Formula & Symmetry & Functional & Unit-cell volume (8 atoms) [Å³] & Volume per atom [Å³] \\
\hline
hexagonal selenium trioxide (SeO$_3$) & #182 & PBEsol & 74.77 & 9.346 \\